When NaClF6 (R-3m) is calculated with DFT (r2SCAN), the calculated minimum vertical band gap is 3.328 eV. We ran DFT (r2SCAN) on KAu(SO4)2 (C2/c) and found that its mean Bader charge on potassium atoms is 0.92 e, its mean Bader charge on gold atoms is 1.33 e, its mean Bader charge on sulfur atoms is 4.01 e and its mean Bader charge on oxygen atoms is -1.28 e. We ran DFT (r2SCAN) on Er3Pt4 (R-3) and found that its mean atoms-in-molecules (AIM) basin volume for Er is 14.2 Å3 and its mean atoms-in-molecules (AIM) basin volume for Pt is 23.9 Å3. When RaCeAs2 (R-3m) is calculated with r2SCAN+rVV10 shifted to the HSE06 gap, the n(E ⊥ c) at 589 nm is 3.05 and the refractive index n_c at 589 nm is 3.26. We ran r2SCAN+rVV10 on Cs2PtBr2Cl2 (Pmm2) and found that its energy above the ground-state hull is 60 meV atom⁻¹, its atomisation energy per atom is 3.37 eV atom⁻¹, its theoretical density is 4.33 g/cm3 and its ΔE_f with SOC is -1.469 eV atom⁻¹. When TaCrPt6 (P4/mmm) is calculated with r2SCAN with spin–orbit coupling, the orbital moment of Cr for c-axis magnetisation is 0.074 μB. When MgNi4O8 (R-3m) is calculated with harmonic phonons (r2SCAN+U, with PBEsol+U's Born charges), the lowest optical phonon frequency at Γ from r2SCAN+U (negative if imaginary) is 182 cm-1, the ω_max(Γ) (r2SCAN+U, no LO-TO splitting) is 661 cm-1, the lowest phonon frequency at cell-doubling wave vectors (r2SCAN+U, negative if imaginary) is 67 cm-1, the imaginary soft-mode frequency from r2SCAN with a Hubbard U correction (most negative value, 0 if none) is 0 cm-1, the phonon ω_max (r2SCAN+U) is 683 cm-1 and the average vibrational frequency from r2SCAN with a Hubbard U correction is 442 cm-1. When Ba6P3N (R-3) is calculated with r2SCAN+rVV10, the elastic shear modulus is 9.1 GPa, the modulus of elasticity in tension is 24.5 GPa, the Poisson ratio is 0.35, the theoretical density is 4.26 g/cm3, the bulk modulus of elasticity is 25.0 GPa and the universal anisotropy index A^U is 1.7. We ran DFT (PBEsol) on Mg3Y6Al2In (Immm) (shear strain of +3% between the [010] and [001] directions) and found that its density of states N(E) averaged over approximately E_F ± 0.4 eV is 0.633 states/eV per atom, its total energy per atom referenced to zero strain is 4.234 meV atom⁻¹ and its shear stress is 1.824 GPa. We ran r2SCAN+rVV10 with HSE06 band edges on I222 Ag2BaSnS4(010) on Pmn21 Ag3PSe4(010) and found that its valence band offset (film relative to the substrate) is 0.42 eV and its conduction band offset (film relative to the substrate) is 0.41 eV. When La6MgIn (Fm-3m) is calculated with DFT (r2SCAN), the cell volume per atom is 33.2 Å³ per atom. We ran DFT (r2SCAN) on a Sb-for-Se substitution (Sb_Se) in Cd3SeTe2 (Cc) (1 of 6 replaced) and found that its lattice parameter a is 7.874 Å, its unit-cell parameter b is 13.59 Å, its lattice parameter c is 7.925 Å, its average distance from the dopant site to its 4 nearest neighbors is 2.773 Å and its volume change per atom is 1.012 %. We ran DFT (r2SCAN) on Mg2GeS4 (I-42m) and found that its electric field gradient (EFG) V_zz at magnesium nuclei is 0.83 ×10²¹ V/m², its EFG asymmetry parameter η at the Mg site is 0.00, its magnitude of the Mg quadrupole coupling constant is 3.99 MHz, its highest-frequency Mg NQR line is 1.20 MHz, its electric field gradient (EFG) V_zz at germanium nuclei is 1.44 ×10²¹ V/m² and its EFG asymmetry parameter η at the Ge site is 0.00. We ran anisotropic Eliashberg theory in PBEsol on Li2ScTiB6 (P-6m2) and found that its superconducting transition temperature from anisotropic Eliashberg theory is 21.3 K. When the C 1s photoelectron line of Ta4CN3 (Pm-3m) (reference: graphite, in space group 194) is calculated with DFT (r2SCAN), the binding energy below the Fermi energy is 283.20 eV, the XPS chemical shift is -1.20 eV, the core-level shift excluding final-state screening is -0.04 eV and the final-state contribution to the core-level shift is -1.16 eV. When Pm-3m BaNbO3(110) on R-3c GaF3(10-14) is calculated with r2SCAN+rVV10 (remark: this method failed a lab check: work of separation), the work of separation (WoS) is 2.13 J/m^2. When Cs2HgGaI3 (Immm) is calculated with r2SCAN+rVV10, the mean Bader charge on cesium atoms is 0.82 e, the mean Bader charge on mercury atoms is -0.11 e, the mean Bader charge on gallium atoms is 0.59 e and the mean Bader charge on iodine atoms is -0.71 e. We ran r2SCAN+rVV10 on C3H12N12O3 (P-1) and found that its distance between the nearest hydrogen and nitrogen atoms is 1.01 Å, its distance between the nearest carbon and hydrogen atoms is 1.09 Å, its distance between the nearest oxygen and nitrogen atoms is 1.24 Å, its nearest-neighbour spacing d(N–N) is 1.29 Å and its distance between the nearest carbon and nitrogen atoms is 1.33 Å. We ran r2SCAN+rVV10 on P63/mmc WS2(0001) on top of R-3m B6As(01-12) and found that its work of separation (WoS) is 0.541 J/m^2, its smallest cross-interface atomic separation is 1.92 Å and its potential step due to the interface dipole is 0.469 eV. When TaCo4Cu (F-43m) (+4.5% biaxial strain in the (001) plane) is calculated with EAM (force field), the cell volume per atom is 12.8 Å³ per atom. When BaZn2AlSn (I4mm) is calculated with DFT (r2SCAN), the electric field gradient (EFG) V_zz at barium nuclei is 3.75 ×10²¹ V/m², the EFG asymmetry parameter η at the Ba site is 0.00, the magnitude of the Ba quadrupole coupling constant is 21.4 MHz, the highest-frequency Ba NQR line is 10.7 MHz, the electric field gradient (EFG) V_zz at zinc nuclei is -3.11 ×10²¹ V/m² and the EFG asymmetry parameter η at the Zn site is 0.32. When Zr2(CN2)N2 (Immm) is calculated with DFT (r2SCAN), the elastic shear modulus is 33 GPa and the modulus of elasticity in tension is 92 GPa. We ran DFT (r2SCAN) on CoNi3Pt2 (P3m1) and found that its net magnetization is 0.80 μ_B/atom. We ran HSE06 with spin–orbit coupling on the ZnS0.375Se0.3125Te0.3125–Al0.125Ga0.875P0.6875Sb0.3125 heterointerface, pseudomorphic on GaAs(110) and found that its valence band offset (first layer relative to the second layer) is -0.764 eV, its calculated E_g(first layer) is 2.063 eV and its calculated E_g(second layer) is 1.490 eV. When Tl4YNp3Se8 (R-3m) is calculated with r2SCAN+rVV10, the electron band mass is 0.95 m_e. When a missing O atom (Va_O) in Bi4V2O11 (P-1) (crystallographic site 2i, (x, y, z) = (0.44, 0.81, 0.14)) is calculated with r2SCAN with HSE06 band edges (remark: further charges may be stable), the ZPL position for hole capture by a center of charge +1 is 2.22 eV, the reorganisation energy λ for hole capture by a centre of charge +1 is 0.62 eV, the mean phonon energy ħω for hole capture at q = +1 is 84 meV, the S (Huang–Rhys, lower bound) for h⁺ capture at q = +1 is 7.3, the classical hole capture barrier from the configuration coordinate diagram (initial charge +1) is 1.04 eV and the luminescence peak if a centre of charge +1 captures a hole radiatively is 1.60 eV. We ran hybrid DFT (HSE06) on a F-for-O substitution (F_O) in Mg2V2O7 (P-1) (crystallographic site 2i, (x, y, z) = (0.13, 0.46, 0.79)) and found that its ZPL position for hole capture by a center of charge 0 is 2.47 eV, its reorganisation energy λ for hole capture by a centre of charge 0 is 1.34 eV, its mean phonon energy ħω for hole capture at q = 0 is 78 meV, its S (Huang–Rhys, lower bound) for h⁺ capture at q = 0 is 17.2, its classical hole capture barrier from the configuration coordinate diagram (initial charge 0) is 0.24 eV and its luminescence peak if a centre of charge 0 captures a hole radiatively is 1.13 eV. We ran DFT (r2SCAN) on CaAu2Ga (P63/mmc) and found that its enthalpy of formation is -0.64 eV atom⁻¹. When AlBP2 (P3m1) ([1-100] axis strained uniaxially by +1%) is calculated with DFT (r2SCAN), the avg. transverse strain ε_T is -0.164 %. When Na2TiN2 (P-3m1) (on the lattice of Cu2TiN2) is calculated with DFT (r2SCAN), the average nearest-neighbor distance is 2.091 Å and the ⟨d⟩ from the Na site to its 3 NNs is 2.140 Å. When La8MgAl7O24 (Pm-3m) is calculated with DFT (r2SCAN) (remark: has imaginary modes; without LO-TO splitting), the maximum zone-center phonon frequency (no LO-TO splitting) is 778 cm-1. We ran DFT (PBEsol) on ScInGa2N4 (P3m1) (at a pressure of 1.5 GPa) (remark: without LO-TO splitting) and found that its maximum zone-center phonon frequency (no LO-TO splitting) is 685 cm-1.